First-principles data

hexagonal neodymium trihydroxide; r²SCAN; isochoric specific heat capacity (298 K): 0.578 J/g·K
LiPtCl4 (C2/c); r2SCAN+rVV10; mean Bader charge on lithium atoms: 0.91 e; mean Bader charge on platinum atoms: 0.91 e; mean Bader charge on chlorine atoms: -0.46 e
MgHfCuIn (P4mm); r²SCAN; free-carrier plasma frequency: 4.46 eV; RMS Fermi velocity: 4.98 ×10⁵ m/s; ρλ: 13.4 ×10⁻¹⁶ Ω m²; ħω_p,min: 3.85 eV; plasma frequency along the direction where it is highest: 4.74 eV; ρλ product along the best axis: 12.2 ×10⁻¹⁶ Ω m²
sulfur(VI) oxide (P2_1/c, monoclinic); HSE; high-frequency relative permittivity: 2.42; refractive index (RI): 1.55; birefringence Δn: 0.105; normal-incidence reflectance below the band gap: 0.047; α_e: 3.89 Å³ per formula unit